Calculated properties

r²SCAN+rVV10 gives a-Al–Si–Hf–O–N (23.6 at.% Al, 10.9 at.% Si, 7.6 at.% Hf, 29 at.% O and 29 at.% N) (remark: a learned potential made the glass) a vibrational entropy at 300 K of 1.67 k_B per atom and a zero-point energy of 92.2 meV/atom.
r²SCAN+rVV10 gives amorphous Si85Ca15 oxide (remark: a learned potential made the glass) a vibrational entropy at 300 K of 1.82 k_B per atom and a zero-point energy of 99.4 meV/atom.
r²SCAN+rVV10 gives a-In$_{21.4}$Sn$_{15.5}$O$_{63.1}$ (remark: a learned potential made the glass) a vibrational entropy at 300 K of 2.55 k_B per atom and a zero-point energy of 64.0 meV/atom.
r²SCAN+rVV10 gives a-Nb–Ta–Ti–O (11.9 at.% Nb, 9 at.% Ta, 9 at.% Ti and 70.1 at.% O) (remark: a learned potential made the glass) a vibrational entropy at 300 K of 2.31 k_B per atom and a zero-point energy of 72.4 meV/atom.
r²SCAN+rVV10 predicts that a-GeAsSe (atomic ratio Ge:As:Se = 30:21:49) (remark: a learned potential made the glass) has a vibrational entropy at 300 K of 4.71 k_B per atom and a zero-point energy of 28.1 meV/atom.
r²SCAN+rVV10 gives a-GeSbTe (atomic ratio Ge:Sb:Te = 14:5:81) (remark: a learned potential made the glass) a vibrational entropy at 300 K of 5.99 k_B per atom and a zero-point energy of 18.0 meV/atom.
r²SCAN gives amorphous Fe51Co35Ta14 (remark: a learned potential made the glass; some cells are partly ordered) a vibrational entropy at 300 K of 3.73 k_B per atom and a zero-point energy of 34.9 meV/atom.
r²SCAN gives CoTaSi metallic glass (atomic ratio Co:Ta:Si = 72:10:18) (remark: a learned potential made the glass) a vibrational entropy at 300 K of 3.45 k_B per atom and a zero-point energy of 39.6 meV/atom.